DFT results

Co16Ta6Ge7 in Fm-3m by DFT (r2SCAN) => maximum spin moment within an atomic sphere 1.28 μ_B, altermagnetic stabilisation energy, min E_other − min E_AM -52 meV per magnetic atom